formula	space group	method	result
C4H6N2S3	P21/c	rVV10	unit-cell volume (Z = 8) 1451 Å³
MgNi₂O₃	Fm3̄m	HSE06 hybrid DFT	unit-cell volume (216 atoms) 1976 Å³
Ge₂BiSbSe₅	Cm	PET-MAD-S 1.6 (machine-learned potential)	unit-cell volume (Z = 2) 505.7 Å³
MgSiPAs	I2₁2₁2₁	r2SCAN meta-GGA	unit-cell volume (Z = 4) 352.3 Å³
anti-CdCl2-type dicesium oxide	-	r2SCAN meta-GGA	unit-cell volume (hexagonal axes) 309.5 Å³; number of atoms in the cell 9
hafnium(IV) oxide	P4₂/nmc	PBEsol+U	unit-cell volume (6 atoms) 65.38 Å³
RbNaTiO₃	C2/c	r2SCAN meta-GGA	unit-cell volume 356.9 Å³; number of formula units Z 4
1T-platinum disulphide	-	rev-vdW-DF2	unit-cell volume 54.43 Å³; number of atoms in the cell 3
B1 cadmium monosulfide	-	SevenNet-l3i5 (machine-learned potential)	unit-cell volume (8 atoms) 166.9 Å³
rock-salt NbC	Fm-3m	GGA-PBE	unit-cell volume 90.08 Å³; number of formula units Z 4; volume per atom 11.26 Å³
Ag₃TiF₇	Cm	r2SCAN meta-GGA	unit-cell volume 297.5 Å³; number of atoms in the cell 22
ZnAlAsSe	Pmn2₁	HSE06 hybrid DFT	unit-cell volume (8 atoms) 184.2 Å³; volume per atom 23.02 Å³